Calculated properties

Calculations on Si2H2Cl4 in P21/c with HSE06+BSE yield a binding energy of the lowest direct exciton of 1.771 eV and a refractive index at 589 nm with excitons of 1.830.
Calculations on CsAuSe2O8 in No. 2 with HSE06+BSE yield a binding energy of the lowest direct exciton of 2.454 eV and an energy of the lowest bright exciton of 2.792 eV.
With HSE06+BSE, we obtain for LuFCl2 in No. 15 (remark: doubtful) a binding energy of the lowest direct exciton of 0.740 eV and a refractive index at 589 nm with excitons of 1.998.
With HSE06+BSE, we obtain for SbNO2F6 in No. 65 a binding energy of the lowest direct exciton of 3.331 eV, an energy of the lowest bright exciton of 4.281 eV, a reflectance at 589 nm of 4.179 % and a refractive index at 589 nm of 1.514.
Calculations on BiTaO4 in Cm with HSE06+BSE yield a binding energy of the lowest direct exciton of 0.409 eV and a refractive index at 589 nm with excitons of 2.320.
With HSE06+BSE, we obtain for RbScZnBr4Cl2 in No. 5 a binding energy of the lowest direct exciton of 1.189 eV, an energy of the lowest bright exciton of 3.191 eV and a refractive index at 589 nm with excitons of 2.001.
With HSE06+BSE, we obtain for CsBrF6 in R-3m a binding energy of the lowest direct exciton of 2.955 eV and an energy of the lowest bright exciton of 3.247 eV.
Calculations on CH3SiNO in No. 62 with G0W0+BSE yield a binding energy of the lowest direct exciton of 2.700 eV, an energy of the lowest bright exciton of 7.682 eV and a refractive index at 589 nm with excitons of 1.598.